At the DFT-r2SCAN level, SrVSb2 (strontium vanadium antimonide) (space group R-3m) (remark: another spin order may be lower) shows a net magnetic moment of 1.49 μB per formula unit.

According to DFT-PBE, chromic chloride (CrCl3) (space group Pm-3m) has a net magnetic moment of 0.00 μB/formula unit.

At the DFT-PBEsol level, MgMn2P2 (space group P-3m1) (remark: other calculations of this phase find no net moment) shows a total magnetic moment of 2.08 μB/formula unit.

According to r²SCAN+rVV10, MoTe2 (space group Pa-3) (remark: another spin order may be lower) has a net moment of 2.03 μB/formula unit.

According to PBEsol+U, chromous fluoride (CrF2) (space group P2_1/c) (remark: other calculations of this phase find no net moment) has a net magnetic moment of 4.00 μB per formula unit.

According to DFT-r2SCAN, Sr2CuMn3P4 (strontium copper manganese phosphide) (space group P-4m2) (remark: another spin order may be lower) has a total spin moment of 13.12 μB per formula unit.

According to r²SCAN+rVV10, ReSbSiO8 (space group C222_1) has a total spin moment of 0.00 μB per formula unit.

At the DFT-r2SCAN level, intermetallic CuTlIn3 (space group P4/nmm) shows a net moment per formula unit of 0.00 μB.

According to DFT-r2SCAN, intermetallic CoAl5 (space group I4/mcm) has a magnetic moment of 0.00 μB per formula unit.

According to optB86b-vdW, L12 MnPt3 has a net moment m per formula unit of 4.20 μB.

According to DFT-r2SCAN, Ba3CaO4 (barium calcium oxide) (space group Amm2) has a total magnetic moment of 0.00 μB/formula unit.

At the HSEsol level, spinel cadmium dichromium tetraoxide (space group Fd-3m) (remark: in its own antiferromagnetic order) shows a total spin moment of 0.00 μB per formula unit.

According to r²SCAN+rVV10, C4Sb (space group C2/m) has a total magnetic moment of 0.00 μB per formula unit.

At the DFT-PBEsol level, AcFeO6Cl (space group P312) (remark: another spin order may be lower) shows a magnetic moment of 2.00 μB/formula unit.

At the DFT-r2SCAN level, intermetallic Lu2MnPt2 (space group Cmce) shows a magnetic moment per formula unit of 0.00 μB.

At the r²SCAN+rVV10 level, NdAlBi2 (space group P21/c) (remark: 4f moments left out) shows a net moment m per formula unit of 0.00 μB.

At the DFT-PBE level, K3SbO4 (space group I-42m) shows a net magnetic moment of 0.00 μB/formula unit.

According to DFT-PBE, Cs2AgTiF6 (cesium silver titanium fluoride) (space group Fm-3m) (remark: another spin order may be lower) has a total spin moment per formula unit of 0.99 μB.

According to DFT-r2SCAN, intermetallic PuAl2 (space group P6/mmm) (remark: not the ground state; doubtful: it relaxed to a cell whose proportions differ from the given one's by over 8%) has a magnetic moment of 5.68 μB/formula unit.

At the r²SCAN+rVV10 level, SrAc2Si2O8 (space group R-3m) shows a magnetic moment per formula unit of 0.00 μB.

According to r²SCAN+U, MoO(PO4) (space group P-1) has a total magnetic moment per formula unit of 0.00 μB.

At the DFT-PBE level, intermetallic Mn2NiAuBi2 (space group R3m) (remark: another spin order may be lower) shows a net magnetic moment of 8.99 μB/formula unit.

At the SCAN level, CrRuB4 (chromium ruthenium boride) (space group Pmma) shows a net magnetic moment of 0.00 μB per formula unit.

At the r²SCAN+U level, Ba4Sr4Cu5Co3O24 (space group P1) shows a total magnetic moment of 0.00 μB/formula unit.

According to vdW-DF-cx, L21 Cu2NiSn has a net magnetic moment of 0.00 μB/formula unit.

At the r²SCAN+U level, ferric fluoride (FeF3) (space group P4_2/mnm) shows a magnetic moment of 0.00 μB per formula unit.

At the DFT-r2SCAN level, intermetallic Fe2CuAl3 (space group P4/mmm) (remark: other calculations of this phase find no net moment) shows a net moment per formula unit of 3.72 μB.

At the DFT-r2SCAN level, ErLuCl6 (erbium lutetium chloride) (space group R-3) (remark: 4f moments left out) shows a magnetic moment of 0.00 μB/formula unit.

At the revTPSS level, Heusler Co2MnSi shows a total magnetic moment per formula unit of 5.0 μB.

According to DFT-r2SCAN, Hf2Ti3Ge3 (hafnium titanium germanide) (space group P6_3/mcm) has a total magnetic moment of 0.00 μB per formula unit.

According to DFT-r2SCAN, Nd3CuGeS7 (space group P6_3) (remark: 4f moments left out) has a net moment m per formula unit of 0.00 μB.

At the PBEsol+SOC level, CrVZrN3 (chromium vanadium zirconium nitride) (space group P3m1) (remark: another spin order may be lower) shows a magnetic moment of 2.25 μB/formula unit.